Calculated properties

PtCu (P-6m2), same cell size and shape as AlCu; PBEsol; average electron speed at the Fermi level: 6.152 10⁵ m/s; polarization-averaged intraband plasma energy: 6.362 eV; intraband plasma frequency ω$_{p}$ (E ∥ ab): 7.231 eV; ħω_p,c: 4.102 eV; direction-averaged ρλ: 8.648 10⁻¹⁶ Ω m²; product of resistivity and electron mean free path in the ab plane: 6.847 10⁻¹⁶ Ω m²
ordered PdSn$_{0.5}$Ge$_{0.5}$ (Pmn2$_{1}$), (100) surface plane, 5.4 Å thick; r2SCAN+rVV10 (remark: doubtful: it includes the strain energy of another functional's geometry); γ$_{surf}$: 1.36 J/m2
BaPb3SnS5 (R3m); r2SCAN+rVV10; average volume per atom: 27.1 Å3/atom
LiBaBi (P6$_{3}$/mmc), same cell size and shape as LiBaSb; HSE06@PBE; calculated energy band gap: 0.93 eV